compound; symmetry; functional; remark; result
ordered Ga0.625Al0.375As; No. 160; DFT (PBEsol); -; "volume of the conventional unit cell (hexagonal axes) 1093 Å³; number of atoms in the cell 48; volume per atom 22.78 Å³"
MgCl2; No. 225; DFT-LDA; -; "volume of the conventional unit cell 246.1 Å³; number of atoms in the cell 12; volume per atom 20.51 Å³"
ZrSi2O6; No. 5; r2SCAN+D3(BJ); -; "volume of the conventional unit cell 266.8 Å³; number of atoms in the cell 18; volume per atom 14.82 Å³"
GeSc2Te4; No. 119; DFT (PBEsol); doubtful: it relaxed to a cell whose proportions differ from the given one's by over 8%; "volume of the conventional unit cell 391.6 Å³; number of atoms in the cell 14; volume per atom 27.97 Å³"
Y3Al2BN6; No. 156; DFT (PBE); -; "volume of the conventional unit cell 165.5 Å³; number of atoms in the cell 12"
SrCdSCl2; No. 10; rev-vdW-DF2; -; "volume of the conventional unit cell (Z = 2) 262.4 Å³; volume per atom 26.24 Å³"
TaAsO; P21/c; r2SCAN meta-GGA; -; volume of the conventional unit cell (Z = 4) 185.5 Å³
Ba2Pd2TeSeO12; C2; r2SCAN+rVV10; -; volume of the conventional unit cell (36 atoms) 526.4 Å³
In3Al3N5As; No. 8; r2SCAN meta-GGA; -; "volume of the conventional unit cell (Z = 2) 349.6 Å³; volume per atom 14.57 Å³"
SnGeSi; No. 164; r2SCAN+SOC; -; "volume of the conventional unit cell (6 atoms) 153.7 Å³; volume per atom 25.62 Å³"
NiSi; No. 59; DFT-LDA; -; "volume of the conventional unit cell 43.89 Å³; number of formula units Z 2"
Ti2SSeTe2; P3m1; DFT-LDA; -; "volume of the conventional unit cell 131.5 Å³; number of formula units Z 1; volume per atom 21.92 Å³"
Pt2NiAgAl4; No. 38; SevenNet-l3i5 (machine-learned potential); doubtful: it relaxed to a cell whose proportions differ from the given one's by over 8%; "volume of the conventional unit cell 232.5 Å³; number of atoms in the cell 16; volume per atom 14.53 Å³"
VO2; No. 225; r2SCAN meta-GGA; -; volume of the conventional unit cell (Z = 4) 104.5 Å³
ordered Ge0.875Sn0.125; No. 156; GFN1-xTB (tight binding); -; "volume of the conventional unit cell (8 atoms) 201.7 Å³; volume per atom 25.21 Å³"
LaZrNi2Ge2; No. 164; vdW-DF2; -; volume of the conventional unit cell (Z = 1) 120.0 Å³
Sc2AuZn2; No. 8; r2SCAN meta-GGA; -; volume of the conventional unit cell (Z = 4) 367.6 Å³
ZnSnO2; No. 99; PBE+D3(BJ); -; "volume of the conventional unit cell 67.28 Å³; number of formula units Z 1"
Rh2CoAl; No. 225; SevenNet-l3i5 (machine-learned potential); -; volume of the conventional unit cell (16 atoms) 214.7 Å³
Ba2P; No. 227; r2SCAN+rVV10; -; volume of the conventional unit cell (48 atoms) 2348 Å³
NaZnN; No. 186; r2SCAN meta-GGA; -; volume of the conventional unit cell (Z = 2) 85.56 Å³
PrOs2B2; No. 70; DFT (PBE); -; "volume of the conventional unit cell 614.4 Å³; number of formula units Z 8; volume per atom 15.36 Å³"
In4NAs2Sb; No. 160; DFT (PBEsol); -; "volume of the conventional unit cell (hexagonal axes) 629.3 Å³; number of atoms in the cell 24"
Cd4HgS4Te; No. 44; DFT (PBEsol); -; "volume of the conventional unit cell 530.8 Å³; number of formula units Z 2; volume per atom 26.54 Å³"
BaAg2SiTe4; I-42m; HSE06 hybrid DFT; -; "volume of the conventional unit cell (Z = 2) 519.0 Å³; volume per atom 32.44 Å³"
Na2SnO3; No. 12; DFT (PBE); -; volume of the conventional unit cell (Z = 4) 302.2 Å³
ZnSiAs2; No. 160; PBEsol+D3(BJ); -; "volume of the conventional unit cell (hexagonal axes, Z = 3) 251.8 Å³; volume per atom 20.98 Å³"
V7Sn; I4/mmm; r2SCAN meta-GGA; -; "volume of the conventional unit cell 227.4 Å³; number of atoms in the cell 16; volume per atom 14.21 Å³"
Al3GaSb2Bi2; No. 42; PET-OMat-S (machine-learned potential); -; "volume of the conventional unit cell 1019 Å³; number of atoms in the cell 32"
Li2SrI4; No. 12; PET-OMat-S (machine-learned potential); -; volume of the conventional unit cell (Z = 2) 570.1 Å³
Y3GaO6; No. 146; DFT (PBEsol); -; "volume of the conventional unit cell (hexagonal axes) 388.3 Å³; number of formula units Z 3"
In4P2BiSb; Pmm2; PBEsol+D3(BJ); -; volume of the conventional unit cell (8 atoms) 240.0 Å³